DFT results

Ti3AuCN in P-3m1
functional: r²SCAN
mean Bader basin volume (Ti): 8.8 Å³
mean Bader basin volume (Au): 23.5 Å³
mean Bader basin volume (C): 12.7 Å³
mean Bader basin volume (N): 11.5 Å³

NH4FrF2 in Pnma, no. 62
functional: r²SCAN
mean Bader basin volume (Fr): 40.9 Å³
mean Bader basin volume (N): 17.6 Å³
mean Bader basin volume (H): 2.3 Å³
mean Bader basin volume (F): 18.0 Å³

AgZr2TeO8 in C2/m, no. 12
functional: r²SCAN
mean Bader basin volume (Ag): 14.7 Å³
mean Bader basin volume (Zr): 10.4 Å³
mean Bader basin volume (Te): 8.3 Å³
mean Bader basin volume (O): 13.3 Å³

EuGe2 in Cmmm, no. 65
functional: r²SCAN
mean Bader basin volume (Eu): 20.8 Å³
mean Bader basin volume (Ge): 25.0 Å³

RbNa2PO4 in I-42m, no. 121
functional: r²SCAN
mean Bader basin volume (Rb): 24.1 Å³
mean Bader basin volume (Na): 9.0 Å³
mean Bader basin volume (P): 2.9 Å³
mean Bader basin volume (O): 17.8 Å³

RbNaZnBr4 in P21/m, no. 11
functional: r²SCAN+rVV10
mean Bader basin volume (Rb): 28.9 Å³
mean Bader basin volume (Na): 10.4 Å³
mean Bader basin volume (Zn): 13.2 Å³
mean Bader basin volume (Br): 40.8 Å³

Li3V5O8 in C2/m, no. 12
functional: r²SCAN+U
mean Bader basin volume (Li): 2.9 Å³
mean Bader basin volume (V): 8.2 Å³
mean Bader basin volume (O): 12.1 Å³

V2Cr3 in I4/mmm, no. 139
functional: r²SCAN
mean Bader basin volume (V): 11.6 Å³
mean Bader basin volume (Cr): 13.5 Å³

BaMgO2 in P3121, no. 152
functional: r²SCAN
mean Bader basin volume (Ba): 25.3 Å³
mean Bader basin volume (Mg): 5.1 Å³
mean Bader basin volume (O): 18.7 Å³

Sc4Pt2Zn3 in P-3m1, no. 164
functional: r²SCAN
mean Bader basin volume (Sc): 11.4 Å³
mean Bader basin volume (Pt): 29.5 Å³
mean Bader basin volume (Zn): 19.4 Å³

InTa2Se4 in Imm2, no. 44
functional: r²SCAN+rVV10
mean Bader basin volume (In): 29.1 Å³
mean Bader basin volume (Ta): 14.3 Å³
mean Bader basin volume (Se): 27.2 Å³

Ba4AgTlI2 in P2/m, no. 10
functional: r²SCAN+rVV10
mean Bader basin volume (Ba): 32.8 Å³
mean Bader basin volume (Ag): 48.7 Å³
mean Bader basin volume (Tl): 59.7 Å³
mean Bader basin volume (I): 54.7 Å³

La3Rh4Ga4 in I-43m
functional: r²SCAN
mean Bader basin volume (La): 23.4 Å³
mean Bader basin volume (Rh): 21.1 Å³
mean Bader basin volume (Ga): 18.3 Å³

Hg2Zn2OF6 in Fd-3m, no. 227
functional: r²SCAN
mean Bader basin volume (Hg): 18.4 Å³
mean Bader basin volume (Zn): 8.3 Å³
mean Bader basin volume (O): 13.3 Å³
mean Bader basin volume (F): 12.5 Å³

UAu2Si2 in I4/mmm, no. 139
functional: r²SCAN
mean Bader basin volume (U): 21.5 Å³
mean Bader basin volume (Au): 20.8 Å³
mean Bader basin volume (Si): 15.3 Å³

InAsS3 in Cmc21, no. 36
functional: r²SCAN+rVV10
mean Bader basin volume (In): 15.1 Å³
mean Bader basin volume (As): 15.9 Å³
mean Bader basin volume (S): 26.0 Å³